We ran r²SCAN on NaBiTi2O6 [P4mm] and found that its unit cell volume is 126.4 Å³, its number of formula units Z is 1 and its volume per atom is 12.64 Å³.